We ran MACE-MPA-0 (machine-learned potential) on orthorhombic Mo2AlNi (#65) and found that its unit cell volume is 113.6 Å³ and its number of atoms in the cell is 8. When tetragonal TlAgZnGeS4 (#82) is calculated with r2SCAN+rVV10, the unit cell volume is 356.3 Å³, the number of atoms in the cell is 16 and the volume per atom is 22.27 Å³.